DFT results

At the r2SCAN meta-GGA level, Pt2TaGa [P4/mmm] shows a CIE 1976 lightness of 76, a CIELAB a* of 3, a b* value of 4 and a chroma (C*ab) of 5.
According to r2SCAN meta-GGA, Ca2NiGa7 [P-4m2] has a CIE 1976 lightness of 82, a CIELAB a* of -2, a b* value of 1 and a chroma (C*ab) of 2.
At the r2SCAN meta-GGA level, Ni6Zn5Sn [Cmmm] shows a CIE 1976 lightness of 77, a CIELAB a* of 3, a b* value of 16 and a chroma (C*ab) of 17.
According to r2SCAN meta-GGA, BaCuP2 [P2/m] has a CIE 1976 lightness of 62, a CIELAB a* of 3, a b* value of -2 and a chroma (C*ab) of 4.
At the r2SCAN meta-GGA level, Rh3Ir4Pt2 [C2/m] shows a CIE 1976 lightness of 91, a CIELAB a* of -1, a b* value of 1 and a chroma (C*ab) of 2.
According to r2SCAN meta-GGA, ZrTi6Sb6 [P6/mmm] has a CIE 1976 lightness of 76, a CIELAB a* of 0.00, a b* value of 2 and a chroma (C*ab) of 2.
According to r2SCAN meta-GGA, La3Nb2P2N4 [I4/mmm] has a CIE 1976 lightness of 70, a CIELAB a* of 1, a b* value of 3 and a chroma (C*ab) of 3.
According to r2SCAN meta-GGA, YZnAl [P-6m2] has a CIE 1976 lightness of 72, a CIELAB a* of 6, a b* value of 7 and a chroma (C*ab) of 9.
At the r2SCAN meta-GGA level, Ca2Pt9Al16 [Immm] shows a CIE 1976 lightness of 77, a CIELAB a* of 6, a b* value of 10 and a chroma (C*ab) of 12.
At the r2SCAN meta-GGA level, Sc2V4Si3C3 [C2/c] shows a CIE 1976 lightness of 74, a CIELAB a* of 2, a b* value of 2 and a chroma (C*ab) of 3.
According to r2SCAN meta-GGA, HfZrGe2 [R-3m] has a CIE 1976 lightness of 76, a CIELAB a* of 0.00, a b* value of 4 and a chroma (C*ab) of 4.
According to r2SCAN meta-GGA, Pd2Cu3Zn4 [C2/m] has a CIE 1976 lightness of 88, a CIELAB a* of 2, a b* value of 22 and a chroma (C*ab) of 22.
According to r2SCAN meta-GGA, Ir5In7 [I4mm] has a CIE 1976 lightness of 77, a CIELAB a* of 1, a b* value of 5 and a chroma (C*ab) of 5.
At the r2SCAN meta-GGA level, Ni2ZnP2 [C2/m] shows a CIE 1976 lightness of 75, a CIELAB a* of 0.00, a b* value of 2 and a chroma (C*ab) of 2.
According to r2SCAN meta-GGA, Ca2Ag4Ga3Sn [P-4m2] has a CIE 1976 lightness of 87, a CIELAB a* of -4, a b* value of 15 and a chroma (C*ab) of 16.
At the r2SCAN meta-GGA level, TaRuSi [Pnma] shows a CIE 1976 lightness of 78, a CIELAB a* of -1, a b* value of 2 and a chroma (C*ab) of 2.
According to r2SCAN meta-GGA, La3Pd4Zn2 [C2/m] has a CIE 1976 lightness of 73, a CIELAB a* of 6, a b* value of 2 and a chroma (C*ab) of 7.
At the r2SCAN meta-GGA level, La3Pd4Si2 [C2/m] shows a CIE 1976 lightness of 73, a CIELAB a* of 4, a b* value of 4 and a chroma (C*ab) of 6.
According to r2SCAN meta-GGA, Y2PdSn [Amm2] has a CIE 1976 lightness of 77, a CIELAB a* of -6, a b* value of 12 and a chroma (C*ab) of 13.
According to r2SCAN meta-GGA, Li2CaMg10 [Fmmm] has a CIE 1976 lightness of 93, a CIELAB a* of 0.00, a b* value of 0.00 and a chroma (C*ab) of 0.00.
According to r2SCAN meta-GGA, Ta5Rh4Ir [P4/mmm] has a CIE 1976 lightness of 79, a CIELAB a* of -3, a b* value of -1 and a chroma (C*ab) of 3.
At the r2SCAN meta-GGA level, AgAuO2 [I4122] shows a CIE 1976 lightness of 50, a CIELAB a* of 12, a b* value of -3 and a chroma (C*ab) of 12.
According to r2SCAN meta-GGA, ordered Mg0.5Zn0.5Au [I-4m2] has a CIE 1976 lightness of 88, a CIELAB a* of 2, a b* value of 3 and a chroma (C*ab) of 4.
According to r2SCAN meta-GGA, Au2HfAl [P63/mmc] has a CIE 1976 lightness of 75, a CIELAB a* of -1, a b* value of 4 and a chroma (C*ab) of 4.
According to r2SCAN meta-GGA, Sr2RhPt3Sb4 [P-4m2] has a CIE 1976 lightness of 73, a CIELAB a* of -2, a b* value of 9 and a chroma (C*ab) of 9.
According to r2SCAN meta-GGA, CaPd5As2 [Immm] has a CIE 1976 lightness of 76, a CIELAB a* of -2, a b* value of 6 and a chroma (C*ab) of 6.
At the r2SCAN meta-GGA level, Sc2RuAl [P4/mmm] shows a CIE 1976 lightness of 77, a CIELAB a* of 0.00, a b* value of 1 and a chroma (C*ab) of 1.
At the r2SCAN meta-GGA level, La2PtCu3Ge4 [P-4m2] shows a CIE 1976 lightness of 77, a CIELAB a* of -4, a b* value of 3 and a chroma (C*ab) of 5.
At the r2SCAN meta-GGA level, Ca2PtAu3Al4 [P-4m2] shows a CIE 1976 lightness of 85, a CIELAB a* of 2, a b* value of 1 and a chroma (C*ab) of 2.
According to r2SCAN+rVV10, Y3ZrSb5 [P63/mcm] has a CIE 1976 lightness of 79, a CIELAB a* of -2, a b* value of 4 and a chroma (C*ab) of 4.
According to r2SCAN meta-GGA, Hf2RhCu [P4/mmm] has a CIE 1976 lightness of 76, a CIELAB a* of -1, a b* value of 14 and a chroma (C*ab) of 14.
According to r2SCAN meta-GGA, Ni2PdTe2 [C2/c] has a CIE 1976 lightness of 78, a CIELAB a* of 4, a b* value of 8 and a chroma (C*ab) of 9.